According to r²SCANh, Mg3W2H18 (R-3c) has a unit-cell volume (hexagonal axes) of 1127 Å³ and a number of atoms in the cell of 138.
According to PET-MAD-S 1.6 (machine-learned potential), hexagonal InBeAs (P6_3/mmc) has a volume of the unit cell of 127.3 Å³ and a number of formula units Z of 2.
According to r2SCAN meta-GGA, orthorhombic La2YRhO6 (Pmn2_1) has a cell volume (80 atoms) of 1105 Å³.
According to r²SCAN+U, LiMoO2 (I41/amd) has a conventional cell volume (16 atoms) of 158.6 Å³.
At the r²SCAN+rVV10 level, monoclinic SnO(SeO4) (C2/c) shows a unit cell volume of 392.8 Å³ and a number of atoms in the cell of 28.
At the PBE+U level, orthorhombic KMn3NbO9 (Pmn2_1) shows a unit-cell volume (Z = 2) of 356.2 Å³.
At the PET-OMat-S (machine-learned potential) level, orthorhombic Pb2GeSi7 (Imm2) shows a conventional cell volume of 486.7 Å³ and a number of formula units Z of 2.
At the r2SCAN meta-GGA level, B2 ScCu shows a unit cell volume (Z = 1) of 33.87 Å³ and a volume per atom of 16.94 Å³.
At the DFT (PBEsol) level, monoclinic MgCd3SSe3 (Cm) shows a unit-cell volume of 427.6 Å³ and a number of atoms in the cell of 16.
At the DFT-LDA level, monoclinic GaBAl2As2Sb2 (Cm) shows a conventional cell volume (16 atoms) of 363.1 Å³.
At the rVV10 level, orthorhombic PbH3Cl (Cmc2_1) shows a unit cell volume (Z = 4) of 342.5 Å³.
According to r2SCAN meta-GGA, monoclinic MgZnSn2P4O16 (C2/m) has a cell volume V of 549.4 Å³ and a number of formula units Z of 2.
At the r2SCAN meta-GGA level, hexagonal LaCuAs (P6_3/mmc) shows a unit cell volume of 128.9 Å³ and a number of formula units Z of 2.
According to PET-OMat-S+D3(BJ) (machine-learned potential), monoclinic HfZrS2Se2 (Pm) has a volume of the unit cell of 138.3 Å³ and a number of formula units Z of 1.
According to DFT (PBEsol), monoclinic ZrNi3Ge2Si2 (Pm) has a unit cell volume of 111.1 Å³ and a number of formula units Z of 1.
At the DFT (PBEsol) level, tetragonal Ce2NBi (P4/nmm) shows a unit cell volume (Z = 2) of 192.9 Å³.
According to MACE-MPA-0 (machine-learned potential), LaSc3As4Te4 (Pm) has a unit cell volume of 292.5 Å³ and a number of formula units Z of 1.
According to PET-OMAD-S (machine-learned potential), Ba2Ag2HfSe4S (Cm) has a conventional cell volume (Z = 2) of 503.5 Å³.
At the HSE06 hybrid DFT level, trigonal RbBi2ClF6 (P-3m1) shows a unit cell volume (Z = 1) of 174.2 Å³.
According to PET-OMat-S (machine-learned potential), rhombohedral KRb2Ag3BiSb (R3m) has a unit-cell volume (hexagonal axes) of 849.1 Å³, a number of atoms in the cell of 24 and a volume per atom of 35.38 Å³.
At the PBE+D3 level, orthorhombic BaV2O5(SeO3) (Pnma) shows a unit-cell volume of 683.0 Å³ and a number of atoms in the cell of 48.
At the r2SCAN meta-GGA level, bixbyite-type Tm2S3 shows a cell volume of 1947 Å³ and a number of formula units Z of 16.
At the r2SCAN meta-GGA level, Nb4CS5 (C2/m) shows a unit cell volume (Z = 2) of 348.0 Å³ and a volume per atom of 17.40 Å³.
At the DFT (PBEsol) level, In2GaN3 (Cmc21) shows a unit cell volume (24 atoms) of 335.8 Å³.
At the AM05 level, perovskite CdHfO3 shows a volume of the unit cell of 246.3 Å³ and a number of formula units Z of 4.
According to r2SCAN meta-GGA, NaAlWO5 (Cc) has a unit cell volume (32 atoms) of 399.0 Å³.
At the r2SCAN meta-GGA level, cubic Pd6In2B (Fm-3m) shows a unit cell volume (Z = 4) of 545.0 Å³.
At the DFT (PBE) level, rhombohedral Pb3Sn2S2Se3 (R3m) shows a cell volume V (hexagonal axes, Z = 3) of 848.5 Å³.
According to r2SCAN meta-GGA, KSrNi2Ti8N12 (C2/m) has a volume of the conventional unit cell of 532.8 Å³, a number of atoms in the cell of 48 and a volume per atom of 11.10 Å³.
At the EAM (force field) level, tetragonal WMoCuAl5 (P4/mmm) shows a conventional cell volume (8 atoms) of 129.0 Å³.
At the r2SCAN meta-GGA level, cubic La12Fe6Bi (Im-3) shows a unit-cell volume (38 atoms) of 1114 Å³.
At the revPBE level, D03 Fe3Ga shows a cell volume of 196.5 Å³, a number of atoms in the cell of 16 and a volume per atom of 12.28 Å³.